| Formula | Space group | Functional | Result |
|---|---|---|---|
| tetragonal BiOI | P4/nmm | r2SCAN+rVV10 | average on-site force constant of Bi 133 N/m; average on-site force constant of O 121 N/m; average on-site force constant of I 51 N/m |
| orthorhombic Bi3 Rb1 S5 | Pnma | r2SCAN+rVV10 | average on-site force constant of Rb 25 N/m; average on-site force constant of Bi 102 N/m; average on-site force constant of S 77 N/m |
| aluminum arsenide | - | r2SCAN | average on-site force constant of Al 161 N/m; average on-site force constant of As 177 N/m |
| triclinic F6 Pd1 Y1 | P-1 | r2SCAN | average on-site force constant of Y 243 N/m; average on-site force constant of Pd 501 N/m; average on-site force constant of F 111 N/m |